KRb2Ag3BiSb (R3m, #160) | r2SCAN meta-GGA | volume 33.9 Å³/atom
PdInGa<sub>2</sub> (Cmcm, orthorhombic) | r2SCAN meta-GGA | field gradient Vzz (Pd) -3.13 ×10²¹ V/m² | field gradient's asymmetry (Pd) 0.62 | quadrupole coupling size (Pd) 49.9 MHz | highest NQR line (Pd) 14.1 MHz | field gradient Vzz (In) -16.0 ×10²¹ V/m² | field gradient's asymmetry (In) 0.96
Fe<sub>11</sub>Co<sub>2</sub>Rh<sub>3</sub> (Pm-3m, cubic), (100)-oriented surface | r2SCAN meta-GGA | surface energy 2.65 J/m2
Y<sub>6</sub>In<sub>2</sub>Ga (P-62m, hexagonal) | r2SCAN meta-GGA | electrons per atom (filled shells, Y 4d) 1.9 | band centre from the Fermi level (filled shells, Y 4d) -1.24 eV | electrons per atom (filled shells, In 5s) 1.2 | band centre from the Fermi level (filled shells, In 5s) -5.51 eV | electrons per atom (filled shells, In 5p) 2.6 | band centre from the Fermi level (filled shells, In 5p) -1.41 eV
V<sub>11</sub>Ru (Immm, orthorhombic) | r2SCAN meta-GGA | elastic constant (C11) 272 GPa | elastic constant (C12) 152 GPa | elastic constant (C13) 205 GPa | elastic constant (C22) 319 GPa | elastic constant (C23) 150 GPa | elastic constant (C33) 265 GPa
crystalline Ta3ZrN4 on amorphous HfO2 with 2 O/nm² between them | r2SCAN meta-GGA (remark: a learned potential made the glass; this method failed its lab check) | effective work function 4.984 eV
Pb<sub>3</sub>As<sub>2</sub>Se<sub>6</sub> (P-3, trigonal) | r²SCAN+rVV10 | field gradient Vzz (As) -15.6 ×10²¹ V/m² | field gradient's asymmetry (As) 0.00 | quadrupole coupling size (As) 117 MHz | highest NQR line (As) 58.7 MHz | field gradient Vzz (Se) 32.6 ×10²¹ V/m² | field gradient's asymmetry (Se) 0.33
Na15Ba12WAs16 (P1) | r²SCAN+rVV10 | energy of formation -0.92 eV/atom
HfTa<sub>2</sub>Si<sub>2</sub> (P4/mbm, tetragonal) | r2SCAN meta-GGA | field gradient Vzz (Hf) -8.80 ×10²¹ V/m² | field gradient's asymmetry (Hf) 0.00 | quadrupole coupling size (Hf) 717 MHz | highest NQR line (Hf) 154 MHz | field gradient Vzz (Ta) 4.84 ×10²¹ V/m² | field gradient's asymmetry (Ta) 0.93
Hf<sub>4</sub>NbPd<sub>3</sub> (P4/mmm, tetragonal) | r2SCAN meta-GGA | states at the Fermi level per eV per atom of its element (Hf 5d) 1.11 | states at the Fermi level per eV per atom of its element (Nb 4d) 1.42 | states at the Fermi level per eV per atom of its element (Pd 4d) 0.29
pyrochlore-type Sc<sub>2</sub>Si<sub>2</sub>O<sub>7</sub>, Si interstitial | HSE06 hybrid DFT (remark: further charges may be stable) | transition level above valence band (+4/+2) 3.84 eV | transition level below conduction band (+4/+2) 1.83 eV | transition level above valence band (+2/0) 5.00 eV | transition level below conduction band (+2/0) 0.67 eV
Ga<sub>12</sub>OS<sub>11</sub> (P321, trigonal) | HSE06+D3 | density 4.11 g/cm³
NiAs-type MgTe (P6<sub>3</sub>/mmc, hexagonal), uniaxial strain ∥ [1-100]: +0.5% | DFT-LDA | mean electron mass 0.26 m_e
B3 CaS | vdW-DF3-opt2 | net moment 0.00 μB/atom
ordered HfTe<sub>2.5</sub>Se<sub>0.5</sub> (Pm, monoclinic) | rVV10 | density of states within about 0.4 eV of the Fermi level 0.338 states/eV per atom | shear modulus (Hill average) 18.89 GPa | Young's modulus (Hill average) 48.61 GPa | highest zone-centre vibration of the computed cell 186.2 cm⁻¹ | energy of mixing from HfSe3 and HfTe3 in the P21/m structure 5.316 meV/atom | Poisson's ratio (Hill average) 0.287
Tl2AuAsS4 (P21/m) | r²SCAN+rVV10 | energy above hull 3 meV/atom | cohesive energy 3.28 eV/atom | density 6.64 g/cm³ | formation energy with spin-orbit coupling -0.247 eV/atom
monoclinic CaGa<sub>2</sub>O<sub>4</sub>, at T = 300 K | r2SCAN meta-GGA | cubic forces at classical thermal displacements percent of harmonic 17 | four phonon percent of heat carrying phonons scattering 19 | tunnelling percent of conductivity 33
Ti<sub>3</sub>Rh<sub>2</sub>Pt (Cmmm, orthorhombic), (110)-oriented surface, Rh-terminated, with Ti and Pt beneath | r2SCAN meta-GGA | work function 3.99 eV
Ni<sub>7</sub>Sn (P-6m2, hexagonal) | r2SCAN meta-GGA | energy of formation 0.02 eV/atom
Ba<sub>2</sub>Si<sub>2</sub>O<sub>5</sub>(OH)<sub>2</sub>·H<sub>2</sub>O (Fdd2, orthorhombic) | r2SCAN meta-GGA | mean Bader charge (Ba) 1.66 e | mean Bader charge (H) 0.64 e | mean Bader charge (Si) 3.31 e | mean Bader charge (O) -1.56 e
Fe<sub>2</sub>OBr<sub>3</sub> (C2/m, monoclinic) | r²SCAN+U+rVV10 | net moment 0.00 μB/atom
ZrFe<sub>4</sub>Ga (F-43m, cubic) | r2SCAN meta-GGA | density 7.74 g/cm³
ScNbO<sub>4</sub> (Cmmm, orthorhombic), uniaxial strain ∥ [100]: +1.6%, transverse dimensions constant | G0W0+BSE | binding energy of the lowest direct exciton 0.580 eV | refractive index at 589 nm with excitons 2.393
ordered Ge<sub>1.5</sub>Si<sub>3.5</sub>C (P3m1, trigonal), In dopant on a Ge site (next to 1 Ge and 3 Si), 1/12 substitution | BLYP (remark: doubtful: it includes the strain energy of another functional's geometry) | substitution energy 1.36 eV